| formula | symmetry | system | theory | remark | net magnetization [μB/atom] |
|---|---|---|---|---|---|
| monoclinic Cl$_4$MoOTl | C2, monoclinic | - | r²SCAN+rVV10 | - | 0.1 |
| VReS3Te | P3m1, #156 | on the lattice of MoReS3Te | rMS-RPBEl | - | 0.1 |
| orthorhombic CoNi$_2$Ru | Pmm2, orthorhombic | Pmm2 atomic arrangement | GGA-PBEsol | doubtful | 0.5 |
| double perovskite Ba$_2$MnMoO$_6$ | - | - | r²SCAN+U | - | 0.0 |